Crystal; Space group; System; Functional; Remark; Result
AgGeSbO5; C2/c; missing silver atom; r2SCAN with HSE06 band edges; further charges may be stable; "number of unpaired spins in charge state 0 1; number of unpaired spins in charge state -1 0.00"
NbHfO4; I-4m2; -; PBEsol+DMFT; -; "max. long-lived d moment (PM state) 0.622 μ_B; largest instantaneous d-shell magnetic moment 1.489 μ_B; mass enhancement factor 1.813"
Sb3Se4; C2/m; -; r2SCAN+D4; -; K0 29 GPa
Hf3MgN4; R-3m; -; r²SCAN; -; average volume per atom 11.4 A^3/atom
(211)-oriented Be2NiCo surface; I4/mmm; spin polarization neglected; r²SCAN; -; surface energy σ 3.28 J m-2
PaBr4; I41/amd; -; HSE; -; calculated smallest direct gap 3.04 eV
cubic CdTe(110) on a trigonal MgBr2(0001) substrate; -; -; r2SCAN+rVV10; -; "ideal work of separation 0.132 J m-2; minimum distance across the interface d_min 3.70 Å; interface dipole potential step ΔV 0.0827 eV"
C13H20BrNO4; P-1; -; r2SCAN + spin-orbit coupling; -; "SOC-induced valence-band spin splitting 0.00 meV; α (VB spin splitting) 0.00 eV Å; spin-splitting energy ΔE (CB) 0.00 meV; k-linear conduction-band spin-splitting coefficient 0.00 eV Å"
(001)-oriented HfSiAs surface; P4/nmm; -; r²SCAN; -; surface energy σ 0.82 J m-2
NbYCa2O6; P21/c; holes; r2SCAN + spin-orbit coupling; -; "thermopower S with 1e+18 carriers/cm³ at room temperature 765 uV/K; thermopower S with 1e+19 carriers/cm³ at room temperature 567 uV/K; thermopower S with 1e+20 carriers/cm³ at room temperature 369 uV/K; thermopower S with 1e+21 carriers/cm³ at room temperature 176 uV/K"
ilmenite-type MgGeO3; R-3; Li on Mg's site; r2SCAN with HSE06 band edges; further charges may be stable; "trap level Et − Ev (-1/0) 1.50 eV; trap depth Ec − Et (-1/0) 4.43 eV"
Cu4LaP2; R-3m; -; r²SCAN; -; "R at λ = 450 nm 42 %; R at λ = 550 nm 47 %; R at λ = 633 nm 48 %; R at λ = 650 nm 48 %"
cubic SrZrO3(100) on a hexagonal Na3P(0001) substrate; -; -; r2SCAN+rVV10; -; "ideal work of separation 1.27 J m-2; minimum distance across the interface d_min 2.30 Å; interface dipole potential step ΔV 0.94 eV"
Ga5BaSi3; C2/m; -; r²SCAN; -; formation energy from the elements -0.23 eV atom⁻¹
VTiCl6; P-31m; -; r2SCAN+U+rVV10; -; electron mass parallel to the c-axis 0.65 mₑ
Mn2BrCl3; C2/m; -; HSE; -; largest unsigned sphere-projected magnetic moment among manganese sites 4.50 μ_B